DFT results

Calculations on rhombohedral GaScO3 (space group R3c) with DFT (PBE) yield a unit cell volume (hexagonal axes, Z = 6) of 330.6 Å³.